Simulation summary

crystal & space group & theory & heat capacity at constant pressure at 300 K by a learned potential [J/(mol K)] \\
\hline
Sc2TiO5 & Cmc2_1 & a learned potential, quasi-harmonic to first order, at constant pressure, without any electrons' part, on a structure that the potential relaxed and DFT didn't & 147.2 \\